Calculated properties

With r2SCAN with HSE06 band edges, we obtain for La on Ca's site in CaMg2As2 in P-3m1 (in the growth that favours it most) an E_form (EF at midgap) of -0.34 eV.
Calculations on Cd3Sb2S4Te2 in R-3m with r2SCAN+rVV10 yield a hole conductivity effective mass (directional harmonic mean) of 0.592 m0.
With r²SCAN, we obtain for Tm2RuB6 in Pbam a CIELAB lightness L* of 75, a CIE 1976 a* coordinate of 0.00, a CIE b* of 2 and a CIE 1976 a,b chroma of 2.
Calculations on K2AuTaS4 in Fddd with r2SCAN+rVV10 yield an atomic volume of 26.6 Å³/atom.
With r²SCAN, we obtain for Cu2BeSiTe4 in I-42m a r2SCAN electron-phonon coupling constant λ at a doping of 0.1 holes per atom of 0.24, a r2SCAN ωln for hole doping of 0.1 per atom of 11.4 meV, an anisotropic Tc at a doping of 0.1 holes per atom (r2SCAN) of 0.0 K and a SC transition temperature (r2SCAN, hole-doped, 0.1 h⁺/atom) of 0.0 K.
With BEEF-vdW, we obtain for NaHSe (sodium hydroselenide) in P4/nmm (using the NaHS cell parameters) (remark: doubtful: it relaxed to a cell whose proportions differ from the given one's by over 8%) a reflectance at 589 nm of 10.55 %, a n at 589 nm of 1.962, an extinction coefficient k at 589 nm of 0.000, a n at 193 nm of 2.296 and an extinction coefficient k at 193 nm of 0.978.
With r²SCAN, we obtain for BiCu2F6 in C2/m a magnitude of the spin contribution to the copper magnetic moment in the presence of SOC of 0.43 Bohr magnetons and a total spin magnetic moment with spin-orbit coupling of 1.00 μB per formula unit.
Calculations on MnCo2Cu4Pt in Fmm2 with MACE-MPA-0 (machine-learned potential) yield a softest optical mode frequency at q = 0 (negative if unstable) of 32.10 cm^-1.